First-principles data

- calcium lanthanum gallium sulfide (CaLaGa3S7) [P2_1, #4]: r2SCAN V/N 24 Å3/atom
- intermetallic La3MgIn2 [P-3m1, #164]: r2SCAN n(La 5d) per atom summed over filled states 2.3, La 5d-band center vs. EF (occupied states) -1.43 eV, n(La 4f) per atom summed over filled states 0.1, La 4f-band center vs. EF (occupied states) -0.83 eV, n(In 5s) per atom summed over filled states 1.2, In 5s-band center vs. EF (occupied states) -5.29 eV
- Hf8ON2 [C2/m]: r2SCAN magnitude of e²qQ/h at the N site 1.34 MHz, position of the highest-frequency peak in the nitrogen NQR spectrum 1.14 MHz
- Ta/c-BN(001) Schottky junction: r2SCAN with HSE06 band edges (remark: this method failed its lab check) n-type barrier height 2.87 eV, p-type barrier height 2.91 eV
- intermetallic La2CoCuGa [P2_1/m, #11]: r2SCAN ωp 2.04 eV, √⟨v_F²⟩ 2.12 ×10⁵ m/s, resistivity–mean free path product (ρλ) 27.7 ×10⁻¹⁶ Ω m², plasma frequency along the direction where it is lowest 1.56 eV, largest principal value of ωp 2.71 eV, electrical resistivity times electron mean free path (ρ·λ) for transport along the best axis 15.7 ×10⁻¹⁶ Ω m²
- β-MgC2O4·2H2O [Fddd, #70]: r2SCAN+rVV10 shifted to the HSE06 gap n(0) 1.53, electronic dielectric constant 2.33, real refractive index (589 nm) 1.54, double refraction at long wavelengths 0.234, Δn at 589 nm 0.251, Abbe number 57
- C2H6Br2SSe [P2_1/c, #14]: r2SCAN+rVV10 average Bader charge of C -0.18 e, average Bader charge of H 0.11 e, average Bader charge of Se 0.37 e, average Bader charge of S 0.20 e, average Bader charge of Br -0.43 e
- strontium aluminum iridium oxide (Sr6AlIr2O12) [C2/m, #12]: r2SCAN shortest Al–O bond length 1.90 angstrom, shortest Ir–O bond length 1.94 angstrom, shortest Sr–O bond length 2.43 angstrom
- C6H11N9O10 [P2_1, #4], nitrogen 1s core state: HSE06 electron binding energy with the valence band edge Ev taken as zero 400.48 eV
- LaCoNb2O7Cl [P4/mmm]: HSE06 total magnetic moment per atom 0.2 μB per atom
- intermetallic ScPtSn, (110) surface slab, film thickness ~9 Å: HSE06 work function Φ 3.7 eV
- intermetallic Nb2V2PdIn [Cmmm, #65], m/n superlattice, m = 1, n = 1: PET-OMAD-S (machine-learned potential) elastic Debye temperature θD 296.4 K
- a-In–As–Te (12 at.% In, 26 at.% As and 62 at.% Te): r2SCAN+rVV10 (remark: a learned potential made the glass) harmonic lattice specific heat CV at 100 K 0.178 kJ/(kg K), harmonic lattice specific heat CV at 150 K 0.200 kJ/(kg K), harmonic lattice specific heat CV at 200 K 0.209 kJ/(kg K), harmonic lattice specific heat CV at 250 K 0.213 kJ/(kg K), harmonic lattice specific heat CV at 300 K 0.216 kJ/(kg K), harmonic lattice specific heat CV at 400 K 0.218 kJ/(kg K)
- C10H21NO7 [P2_1, #4]: r2SCAN+rVV10 n(N 2p) per atom summed over filled states 3.8, barycentre of the filled part of the N 2p band referenced to the valence band edge Ev -5.26 eV
- barium gold telluride (BaAu2Te2) [I4_1/amd, #141]: r2SCAN + SOC undoped Seebeck coefficient at 600 K -364 uV/K, undoped Seebeck coefficient at 900 K -283 uV/K
- Al2S2Se [Cc, #9], with the lattice vectors of Ga2S2Se: r2SCAN average Al-site bond length (4 nearest neighbors) 2.319 angstrom